Computed values

According to r²SCAN+rVV10, KYGeS4 (P21) has an energy above the ground-state hull of 0.0 meV per atom, a cohesive energy E_c of 4.56 eV atom⁻¹ and a ρ of 3.14 g cm⁻³.

At the DFT (r2SCAN) level, Y4PdGa12 (Im-3m) shows a σ_abs/V for a small spherical nanoparticle in water at λ = 400–700 nm of 11 μm²/μm³ and a σ_abs/V for a small spherical nanoparticle in water at λ = 700–1350 nm of 3.6 μm²/μm³.